## W6BaO12 [R-3]
r²SCAN results
unit cell volume (hexagonal axes, Z = 3): 719.3 Å³
volume per atom: 12.62 Å³

## As2SeS2O2 [C2/c]
rev-vdW-DF2 results
unit cell volume: 524.2 Å³
number of atoms in the cell: 28

## Hg2MgBa [P4/mmm]
r2SCAN+rVV10 results
unit cell volume (Z = 1): 106.4 Å³

## In2AuSb2 [C2/c]
PBEsol results
unit cell volume: 489.2 Å³
number of formula units Z: 4